Calculated properties

With MACE-MPA-0 (machine-learned potential), we obtain for BaSrTiNbO6 (space group F-43m) a unit cell volume of 535.1 Å³ and a number of atoms in the cell of 40. With DFT-r2SCAN, we obtain for KLaMgTeO₆ (space group I4̄) a unit cell volume (Z = 2) of 248.8 Å³. Calculations on ScAgSe₂ (space group P3̄m1) with PET-MAD-S 1.6+D3(BJ) (machine-learned potential) yield a unit cell volume of 85.83 Å³ and a number of atoms in the cell of 4. Calculations on FeRh2S4 (space group P-1) with DFT-HSE06 (remark: doubtful: the run may have ended in a false, metastable or unconverged electronic or spin state) yield a unit cell volume of 114.3 Å³ and a number of atoms in the cell of 7. With rVV10, we obtain for Ge₃Si (space group Pmma) a unit cell volume of 186.0 Å³ and a number of atoms in the cell of 8. Calculations on W₂Ta₂C₃ (space group C2/m) with r²SCAN+rVV10 yield a unit cell volume (14 atoms) of 163.3 Å³. Calculations on Ta5W3 (space group P4/mmm) with DFT-PBEsol yield a unit cell volume (8 atoms) of 134.4 Å³. Calculations on scheelite-type SrZnF₄ with DFT-HSE06 yield a unit cell volume of 354.5 Å³, a number of atoms in the cell of 24 and a volume per atom of 14.77 Å³. With DFT-HSE06, we obtain for Cs₂CuAuCl₆ (space group I4/mmm) a unit cell volume (20 atoms) of 612.4 Å³. Calculations on Hf₃Ni₃Sb₄ (space group I4̄3d) with DFT-r2SCAN yield a unit cell volume of 738.0 Å³ and a number of atoms in the cell of 40. Calculations on SrCd₂O₃ (space group Immm) with MACE-MPA-0 (machine-learned potential) yield a unit cell volume (12 atoms) of 185.7 Å³. Calculations on Co₃CdN (space group Pm3̄m) with PET-OMat-S (machine-learned potential) yield a unit cell volume (5 atoms) of 57.12 Å³ and a volume per atom of 11.42 Å³. Calculations on K₂AgOBr (space group P4/mmm) with DFT (LDA) yield a unit cell volume of 112.8 Å³ and a number of atoms in the cell of 5. Calculations on PbWO₅ (space group Pc) with PET-MAD-S 1.6 (machine-learned potential) yield a unit cell volume of 192.5 Å³, a number of atoms in the cell of 14 and a volume per atom of 13.75 Å³. Calculations on Cr₂Fe (space group Fmmm) with MEAM (force field) yield a unit cell volume of 142.6 Å³ and a number of atoms in the cell of 12. With r²SCAN+rVV10, we obtain for GaAl₂P₂As (space group Imm2) a unit cell volume of 252.7 Å³ and a number of formula units Z of 2. Calculations on CePdGa6 (space group P4/mmm) with optPBE-vdW yield a unit cell volume (8 atoms) of 155.0 Å³ and a volume per atom of 19.37 Å³. With DFT-r2SCAN, we obtain for Mg₄Ir₇Ge₆ (space group Im3̄m) a unit cell volume (34 atoms) of 530.1 Å³. Calculations on MgSe (space group P63mc) with r²SCAN+D4 yield a unit cell volume (Z = 10) of 520.7 Å³ and a volume per atom of 26.04 Å³. Calculations on Al₅PtNi₂ (space group I4/mmm) with DFT-PBEsol yield a unit cell volume (Z = 2) of 211.9 Å³. With EAM (force field), we obtain for CoNiCu₂ (space group P4mm) a unit cell volume (4 atoms) of 45.76 Å³ and a volume per atom of 11.44 Å³. With DFT-PBEsol, we obtain for Ga₂Al₂P₃Sb (space group R3m) a unit cell volume (hexagonal axes, 24 atoms) of 534.6 Å³. Calculations on HfSn₂S₆ (space group C2/m) with r²SCAN+D3(BJ) yield a unit cell volume of 411.9 Å³ and a number of atoms in the cell of 18. With DFT-PBEsol, we obtain for Sr₂HfTiO₆ (space group Fm3̄m) a unit cell volume of 509.6 Å³ and a number of formula units Z of 4.